DFT results

[r²SCAN+rVV10] Tl2TeI6 (space group P21/c): shear modulus = 5.7 GPa, Young's modulus = 15.2 GPa, Poisson ratio = 0.35, density = 5.98 g/cm³, hydrostatic bulk modulus = 16.3 GPa, universal anisotropy index = 1.5